Computed values

Th3Co3Sb4 (thorium cobalt antimonide) [I-43d]; r2SCAN meta-GGA; colour CIELAB (L*) 73; colour CIELAB (a*) 1; colour CIELAB (b*) -3; colour CIELAB (C*) 3
Zr-Ga-Al compound Zr3Ga3Al [C2/m]; r2SCAN meta-GGA; colour CIELAB (L*) 74; colour CIELAB (a*) 0.00; colour CIELAB (b*) 2; colour CIELAB (C*) 2
Tb-Pd-Sn compound TbPdSn [Pnma]; r2SCAN meta-GGA; colour CIELAB (L*) 71; colour CIELAB (a*) 4; colour CIELAB (b*) 5; colour CIELAB (C*) 7
Ir3InGa2 [P4/mmm]; r2SCAN meta-GGA; colour CIELAB (L*) 74; colour CIELAB (a*) 0.00; colour CIELAB (b*) 6; colour CIELAB (C*) 6
SrAuGe (strontium gold germanide) [Pmmm]; r2SCAN meta-GGA; colour CIELAB (L*) 76; colour CIELAB (a*) -8; colour CIELAB (b*) 12; colour CIELAB (C*) 14
LaCrC (lanthanum chromium carbide) [P4/nmm]; r²SCAN+rVV10; colour CIELAB (L*) 75; colour CIELAB (a*) -4; colour CIELAB (b*) 7; colour CIELAB (C*) 8
Ca5Rh19P12 [P-62m]; r2SCAN meta-GGA; colour CIELAB (L*) 77; colour CIELAB (a*) 1; colour CIELAB (b*) 3; colour CIELAB (C*) 3